{"formula": "Hf2Se4IBr3", "sg": "No. 1", "xc": "evGW0@r²SCAN", "theoretical band-gap energy [eV]": 2.78}